| Crystal | Space group | Theory | Result |
|---|---|---|---|
| TlHgZrF7 | Cmcm | r²SCAN | m<sub>e</sub>* along a 0.73 mₑ; electron effective mass along b 0.85 mₑ; electron effective mass along c 1.0 mₑ |
| Cd2B2O5 | P-1 | r²SCAN | electron effective mass m* along a direction tilted 14° from the reciprocal axis a* 0.42 mₑ; electron m* at 15° relative to the a–b plane normal 0.44 mₑ; conduction-band effective mass at 3° to the b direction 0.48 mₑ |
| C<sub>13</sub>H<sub>20</sub>BrNO<sub>4</sub> | No. 2 | r2SCAN+rVV10 | m<sub>e</sub>* at 11° from c 3.7 mₑ; effective electron mass at 22° to the [1−10] direction 9.9 mₑ; electron effective mass m* along a direction tilted 15° from the reciprocal axis a* 29 mₑ |
| CsNpGe<sub>2</sub>Br<sub>8</sub> | No. 148 | r2SCAN+rVV10 | electron effective mass in the ab plane 3.8 mₑ |
| Rb<sub>2</sub>KYCl<sub>6</sub> | No. 14 | r2SCAN+rVV10 | electron effective mass along b 5.5 mₑ; electron m* at 10° relative to the a–b plane normal 6.4 mₑ; effective mass of electrons at an angle of 10° to the crystallographic a axis 17 mₑ |
| Cu<sub>2</sub>MgO<sub>4</sub> | No. 88 | r²SCAN | electron effective mass in the ab plane 1.5 mₑ; electron effective mass along c 4.2 mₑ |
| C<sub>16</sub>H<sub>12</sub>N<sub>2</sub>O | No. 2 | r2SCAN+rVV10 | effective electron mass at 28° to the [110] direction 1.6 mₑ; effective electron mass at 23° to the [1−10] direction 2.5 mₑ; m<sub>e</sub>* at 2° from c 31 mₑ |
| KSr<sub>2</sub>Ta<sub>3</sub>O<sub>10</sub> | No. 123 | r²SCAN | electron effective mass in the ab plane 0.30 mₑ |
| K<sub>2</sub>MgO<sub>2</sub> | No. 72 | r²SCAN | electron effective mass along c 0.38 mₑ; m<sub>e</sub>* along a 0.41 mₑ; electron effective mass along b 0.46 mₑ |
| BiRhO3 | Cmcm | r²SCAN | m<sub>e</sub>* along a 0.58 mₑ; electron effective mass along b 0.74 mₑ; electron effective mass along c 0.85 mₑ |
| Li2Pb(OH)6 | P21/c | r²SCAN | electron effective mass along b 0.58 mₑ; m<sub>e</sub>* along a 0.63 mₑ; electron effective mass perpendicular to the ab plane 0.80 mₑ |
| Ba<sub>5</sub>Er<sub>8</sub>Zn<sub>4</sub>O<sub>21</sub> | No. 87 | r²SCAN | electron effective mass in the ab plane 5.7 mₑ; electron effective mass along c 1.0 mₑ |
| C<sub>7</sub>H<sub>15</sub>BF<sub>3</sub>N<sub>3</sub>O<sub>3</sub>S | No. 2 | r2SCAN+rVV10 | effective electron mass at 22° to the [011] direction 5.3 mₑ; effective mass of electrons at an angle of 9° to the crystallographic a axis 17 mₑ |
| CsNaAgH<sub>3</sub> | No. 11 | r²SCAN | electron effective mass along b 0.52 mₑ; effective mass of electrons at an angle of 8° to the crystallographic a axis 0.55 mₑ; electron m* at 8° relative to the a–b plane normal 0.73 mₑ |
| KTlPb<sub>2</sub>Cl<sub>8</sub> | No. 10 | r2SCAN+rVV10 | effective electron mass at 7° to the [101] direction 0.58 mₑ; effective electron mass at 8° to the [10−1] direction 1.7 mₑ; electron effective mass along b 39 mₑ |
| Rb<sub>2</sub>SnTe<sub>2</sub>Se | No. 2 | r2SCAN+rVV10 | effective electron mass at 20° to the [01−1] direction 0.90 mₑ; conduction-band effective mass at 16° to the b direction 1.4 mₑ; electron effective mass m* along a direction tilted 11° from the reciprocal axis a* 4.9 mₑ |
| β-Na<sub>2</sub>PO<sub>3</sub>F | - | r²SCAN | electron effective mass along b 0.50 mₑ; m<sub>e</sub>* along a 0.55 mₑ; electron effective mass along c 0.56 mₑ |
| Ba<sub>3</sub>Mo<sub>2</sub>O<sub>6</sub>N<sub>2</sub> | No. 166 | r²SCAN | electron effective mass in the ab plane 1.8 mₑ; electron effective mass along c 1.1 mₑ |
| CsRb<sub>2</sub>AlF<sub>6</sub> | No. 166 | r²SCAN | electron effective mass in the ab plane 0.60 mₑ; electron effective mass along c 0.77 mₑ |
| Sm<sub>2</sub>SnS<sub>5</sub> | No. 55 | r²SCAN | electron effective mass along c 0.19 mₑ; electron effective mass along b 0.21 mₑ; m<sub>e</sub>* along a 0.36 mₑ |
| Na<sub>2</sub>FeReO<sub>6</sub> | No. 148 | r2SCAN+U | electron effective mass in the ab plane 1.6 mₑ; electron effective mass along c 1.0 mₑ |
| Cs2TeOF4 | Cmcm | r²SCAN | m<sub>e</sub>* along a 2.4 mₑ; electron effective mass along c 2.6 mₑ; electron effective mass along b 3.1 mₑ |
| KSrScCl<sub>6</sub> | No. 163 | r2SCAN+rVV10 | electron effective mass in the ab plane 28 mₑ |
| KNaPbS<sub>2</sub> | No. 12 | r2SCAN+rVV10 | electron effective mass along b 0.31 mₑ; m<sub>e</sub>* at 8° from c 0.51 mₑ; electron effective mass m* along a direction tilted 8° from the reciprocal axis a* 1.3 mₑ |